Simulation summary

compound, symmetry, functional, remark, result
orthorhombic Rb2AgSb, "Cmcm, no. 63", MACE-MPA-0 (machine-learned potential), -, unit cell volume (16 atoms) 623.3 Å³
Zr8H9, F-43m, r2SCAN meta-GGA, -, unit cell volume 863.6 Å³; number of formula units Z 4
tetragonal MgYAgAu, "I4/mmm, no. 139", r2SCAN+SOC, -, unit cell volume 328.7 Å³; number of formula units Z 4; volume per atom 20.54 Å³
cubic CuGa4, "Im-3m, no. 229", GGA-PBE, -, unit cell volume 192.8 Å³; number of formula units Z 2; volume per atom 19.28 Å³
tetragonal Ba2SeTe, "P4/mmm, no. 123", MACE-MPA-0 (machine-learned potential), -, unit cell volume 163.4 Å³; number of formula units Z 1
Ti2Fe, I4/mmm, EAM (force field), doubtful: it relaxed to a cell whose proportions differ from the given one's by over 8%, unit cell volume 90.75 Å³; number of atoms in the cell 6; volume per atom 15.12 Å³
PdCuSn2, Pnnm, GGA-PBEsol, -, unit cell volume (8 atoms) 152.0 Å³; volume per atom 19.00 Å³
orthorhombic Tb2Rh3Ga5, "Ibam, no. 72", r2SCAN meta-GGA, -, unit cell volume 706.0 Å³; number of formula units Z 4
cubic SrPdGe, "P213, no. 198", GGA-PBE, -, unit cell volume 299.0 Å³; number of formula units Z 4
tetragonal HfPd9Si2, "P4/mmm, no. 123", DFT-LDA, -, unit cell volume (12 atoms) 169.7 Å³; volume per atom 14.14 Å³
tetragonal HfTiN2O, "I4mm, no. 107", r2SCAN+rVV10, -, unit cell volume 155.9 Å³; number of atoms in the cell 10; volume per atom 15.59 Å³
trigonal TiSi3O8, "P3, no. 143", rigid-ion Morse (force field), -, unit cell volume (12 atoms) 215.0 Å³
orthorhombic HgZn3S4, "Pmn21, no. 31", r2SCAN meta-GGA, -, unit cell volume 336.0 Å³; number of formula units Z 2
rhombohedral Cs2FCl, "R-3m, no. 166", GGA-PBE, -, unit cell volume (hexagonal axes) 427.9 Å³; number of formula units Z 3
tetragonal LaTaO4 (lanthanum tantalate), "P-4m2, no. 115", GGA-PBE, -, unit cell volume 76.78 Å³; number of atoms in the cell 6; volume per atom 12.80 Å³
Ba2Mg4PdPt, Pm, GGA-PBEsol, -, unit cell volume 621.7 Å³; number of formula units Z 3
orthorhombic Ta3W2Mo3, "Imm2, no. 44", GGA-PBEsol, -, unit cell volume 259.3 Å³; number of formula units Z 2
rhombohedral KAsF6 (potassium hexafluoroarsenate), "R-3, no. 148", r2SCAN meta-GGA, -, unit cell volume (hexagonal axes) 361.2 Å³; number of formula units Z 3
orthorhombic LaYInAl, "Imm2, no. 44", GGA-PBEsol, -, unit cell volume 209.1 Å³; number of formula units Z 2; volume per atom 26.13 Å³
monoclinic AcSn2Br7, "P21, no. 4", r2SCAN+rVV10, -, unit cell volume (20 atoms) 634.8 Å³
trigonal Mg3Hg3Se5Te, "P3m1, no. 156", TM, -, unit cell volume 341.9 Å³; number of formula units Z 1; volume per atom 28.50 Å³
Cu3ZnO4, P-43m, MACE-MPA-0 (machine-learned potential), -, unit cell volume (Z = 1) 94.84 Å³; volume per atom 11.86 Å³
orthorhombic MgSnCSe, "Amm2, no. 38", GGA-PBEsol, -, unit cell volume (32 atoms) 668.9 Å³
trigonal SrMg2N2, "P-3m1, no. 164", PET-OMat-S (machine-learned potential), -, unit cell volume 73.62 Å³; number of atoms in the cell 5; volume per atom 14.72 Å³
orthorhombic PrIrGe2, "Immm, no. 71", r2SCAN meta-GGA, -, unit cell volume 642.9 Å³; number of atoms in the cell 32
orthorhombic Ti2TaNbC4, "Pmm2, no. 25", vdW-DF3-opt1, -, unit cell volume 84.46 Å³; number of formula units Z 1
cubic CsTlBr3, "Fm-3m, no. 225", GGA-PBEsol, -, unit cell volume 1531 Å³; number of atoms in the cell 40
triclinic Cs2MgV8Si16O46, "P1, no. 1", r2SCAN+U+rVV10, -, unit cell volume (Z = 1) 1216 Å³; volume per atom 16.66 Å³
cubic AlP (aluminium phosphide), "Pa-3, no. 205", GGA-PBE, -, unit cell volume (16 atoms) 306.4 Å³; volume per atom 19.15 Å³
cubic LaAs (lanthanum arsenide), "F-43m, no. 216", RPBE, -, unit cell volume 324.7 Å³; number of atoms in the cell 8
cubic Sc6CSb2, "Fm-3m, no. 225", r2SCAN meta-GGA, -, unit cell volume 733.3 Å³; number of formula units Z 4; volume per atom 20.37 Å³
GaAl2As3, Imm2, HSE06 hybrid DFT, -, unit cell volume (12 atoms) 274.4 Å³